Q: What does DFT-r2SCAN give for Se₂SnTi (space group No. 194)?
A: The magnetisation μ0M is 0.084 T and the spin polarization ratio at the Fermi level is 65 %.

Task: estimate the DFT-r2SCAN result for a zirconium-for-niobium substitution (ZrNb) in a sheet of NbS₈Sn₃ (1 out of 4).
Answer: work function 5.78 eV

Q: What does DFT-r2SCAN give for Y2AuGa8 (space group P4/mmm)?
A: The small-sphere absorption in water over the 400–700 nm range is 11 μm²/μm³ and the small-sphere absorption in water over the 700–1350 nm range is 3.4 μm²/μm³.

Q: What does DFT-HSE06 give for PtS (space group No. 84)?
A: The computed smallest direct gap is 1.38 eV.
When PtS (P42/mmc) is measured, the optical gap is 0.8 eV (298 K).